At the DFT-r2SCAN level, ordered TaMoS<sub>3.5</sub>Te<sub>0.5</sub> [P3m1, #156] shows a density of states within about 0.4 eV of the Fermi energy of 0.348 states/eV per atom.
According to r²SCAN+rVV10, ordered Mg<sub>0.125</sub>Cd<sub>0.875</sub>Te [F-43m, #216] has a rate of change of the top mode's frequency with pressure of 10.2 cm-1/GPa, a mode gamma of the highest-energy phonon of 1.71, a minimum mode Grüneisen parameter for frequencies at or above 50 cm-1 of 0.5 and an elastic bulk modulus of 42 GPa.
According to OFR2, CaRu<sub>2</sub>C<sub>2</sub> [Fddd, #70] has a density of states within about 0.2 eV of the Fermi energy of 0.196 states/eV per atom.
At the r²SCAN+rVV10 level, Rb<sub>3</sub>Ag<sub>2</sub>CaCl<sub>9</sub> [P-3m1, #164] shows a dip position in the reflection spectrum of 470 nm and a reflectance at the dip of 0.0 %.
At the r²SCAN+rVV10 level, (H<sub>3</sub>O)AsF<sub>6</sub> [P-1, #2] shows a conduction-band density-of-states effective mass of 0.78 m_e, a N<sub>c</sub> at 300 K of 1.7e+19 per cm³, an energy separation to the next conduction band of 1.03 eV, a hole effective mass m<sub>h</sub>* of 13 m_e, a m<sub>h</sub>* (DOS) of 10 m_e and an effective DOS N<sub>v</sub> (T = 300 K) of 8.5e+20 per cm³.
According to DFT-HSE06, Na2DySbTe4 [P2/m] (remark: 4f levels left out) has a theoretical smallest direct band-gap energy E<sub>g</sub>,dir of 1.71 eV, a bandgap calculated with spin–orbit coupling (SOC) of 1.31 eV and a theoretical minimum direct band gap with spin-orbit coupling of 1.52 eV.
According to r²SCAN shifted to the HSE06 gap, AlPO4 [P21] has an energy at which direct absorption first reaches 1 per micrometre of 9.07 eV, a theoretical absorption edge offset above E<sub>g</sub> of 1.63 eV, an energy at which direct absorption first reaches 10 per micrometre of 9.57 eV, an α<sub>direct</sub> at λ = 589 nm of 0.00 per μm and an ideal PCE at 0.5 μm absorber thickness (direct transitions only) of 0.0 %.
At the DFT-HSE06 level, Hf<sub>2</sub>TiPd<sub>2</sub>Ni<sub>2</sub>Sb<sub>4</sub> [Pm, #6] (under 4 GPa pressure) shows a density of states within about 0.4 eV of the Fermi energy of 0.222 states/eV per atom.
According to r²SCAN+rVV10, Ba4BiSbAt2 [P2/m] has a theoretical E<sub>g</sub> of 1.14 eV.
At the DFT-r2SCAN level, hafnium [R-3m, #166] shows an electron occupation of the 5d subshell per hafnium atom of 3.0 and an occupied Hf 5d band centre relative to E<sub>F</sub> of -1.66 eV.
According to DFT-r2SCAN, Ti<sub>3</sub>SnO<sub>8</sub> [P2, #3] has a bulk modulus B of 217 GPa.
At the r²SCAN with HSE06 band edges level, Nb vacancy in Mg2NbN3 [C2/c] (in the growth that favours it most) (remark: further charges may be stable) shows an energy of formation for net charge -5 with the electron chemical potential at the VBM of 14.86 eV.
According to HISS, the (110) surface plane of Fe<sub>3</sub>Pt<sub>2</sub>Ni [P4/mmm, #123] (11.2 Å thick) has a theoretical E<sub>g</sub> of 0.00 eV.
At the r²SCAN with spin–orbit coupling level, Ca<sub>3</sub>SnI<sub>2</sub> [Immm, #71] shows a r2SCAN+SOC band gap of 0.26 eV.
According to r²SCAN+U, Ag<sub>4</sub>FeF<sub>8</sub> [C2/m, #12] has a C<sub>44</sub> of 12.8 GPa, a C<sub>55</sub> of 16.5 GPa, a C<sub>66</sub> of 12.3 GPa, a C<sub>15</sub> of 13.7 GPa and a C<sub>35</sub> of 11.6 GPa.
According to DFT-r2SCAN, TaPdPtCu [I-4m2] has an average volume per atom of 14.6 Å³ per atom.